RPA+ on r²SCAN's orbitals gives Cl_i diffusion in zinc-blende BN (q=+1) (remark: this method missed its lab check) a migration barrier (in all three dimensions) of 2.68 eV.
hybrid DFT (HSE06) gives Mn migration by the interstitial mechanism in TiO2 [I41/amd] (anatase, charge +3, unpaired electrons: 4) a migration barrier (in all three dimensions) of 1.01 eV.
hybrid DFT (HSE06) predicts that Li_i diffusion in ordered zinc-blende Si0.5Ge0.5 (q=+1) has a migration barrier (in all three dimensions) of 0.56 eV.
RPA+ on r²SCAN's orbitals predicts that Fe_i diffusion in wurtzite ZnO (q=+3, unpaired electrons: 5) (remark: In r2SCAN a form with the displaced host atom further from the guest, or the host further rearranged, lies up to 0.3 eV below the lowest compact form; this method missed its lab check) has a migration barrier (within the (0 0 1) plane) of 1.24 eV.
r²SCAN on a learned potential's paths gives O migration by the vacancy mechanism in Bi2O2S [Pnnm] (charge: -2, path: the easiest) a migration barrier of 0.50 eV.
RPA+ on HSE06's orbitals gives N_i diffusion in rutile GeO2 (q=+1) (remark: this method missed its lab check) a migration barrier (in all three dimensions) of 0.89 eV.
r²SCAN+rVV10 on a learned potential's paths gives Te_i diffusion in zinc-blende CdTe (path: the easiest) a migration barrier of 0.10 eV.
DFT (r2SCAN) predicts that F_i diffusion in 4H-SiC (q=-1) (remark: this method missed its lab check) has a migration barrier (within the (0 0 1) plane) of 2.44 eV.